GdTe (Fm-3m) was studied in DFT-PBEsol, where its plasma energy (carriers by spin, each) equals 2.2 eV, its states at Fermi level (carriers by spin, each) equals 0.51 per eV per atom, its electron phonon coupling lambda (carriers by spin, each) equals 0.22 and its transport electron phonon coupling (carriers by spin, each) equals 0.26. orthorhombic CaCo<sub>2</sub>B<sub>2</sub> (No. 70) was studied in DFT-r2SCAN, where its volume equals 12 Å³ per atom. Within r²SCAN with HSE06 band edges, a substitutional oxygen impurity at the selenium site in orthorhombic BaB<sub>2</sub>Se<sub>6</sub> (No. 64) (site 8f at 0 0.1 0.36, in the growth that favours it most) (remark: further charges may be stable) is found to have a formation energy with Fermi level at valence band top (charge 0) of 0.88 eV. monoclinic MgAu<sub>2</sub>HfS<sub>4</sub> (No. 15) was studied in HSEsol, where its calculated least direct gap equals 2.44 eV, its calculated band gap with spin-orbit coupling equals 1.82 eV, its density equals 6.86 g/cm³ and its energy above competing phases equals 59 meV/atom. Within r²SCAN+rVV10 with dielectric-dependent hybrid r²SCAN band edges, the tetragonal AlInP<sub>2</sub>(112) [zincblende (110)]/tetragonal AlGaAs<sub>2</sub>(100) [zincblende (110)] heterojunction, coincidence cell 3 (remark: not checked against measurements) is found to have a valence offset (film less substrate) of -0.42 eV and a conduction offset (film less substrate) of 0.10 eV. Within DFT-r2SCAN, tetragonal LaHfPd<sub>6</sub> (No. 123) is found to have a states at the Fermi level per eV per atom of its element (La 5d) of 0.23, a states at the Fermi level per eV per atom of its element (La 4f) of 0.033, a states at the Fermi level per eV per atom of its element (Hf 5d) of 0.34 and a states at the Fermi level per eV per atom of its element (Pd 4d) of 0.036. Positive charge carriers (holes) in baddeleyite-type NbON was studied in r²SCAN with spin–orbit coupling, where its Seebeck coefficient at 300 K (doping 1e+18 per cm³) equals 632 μV/K, its Seebeck coefficient at 300 K (doping 1e+19 per cm³) equals 434 μV/K, its Seebeck coefficient at 300 K (doping 1e+20 per cm³) equals 241 μV/K and its Seebeck coefficient at 300 K (doping 1e+21 per cm³) equals 95 μV/K. monoclinic SrPbSn<sub>2</sub>Br<sub>8</sub> (No. 10) was studied in r²SCAN+rVV10, where its energy above hull equals 57 meV/atom, its cohesive energy equals 3.22 eV/atom, its density equals 4.56 g/cm³ and its formation energy with spin-orbit coupling equals -1.199 eV/atom.